First-principles data

1. orthorhombic Al2Ta (space group Pnma, #62): AM05 (remark: doubtful: it includes the strain energy of another functional's geometry) energy relative to the P6422 structure -219.0 meV/atom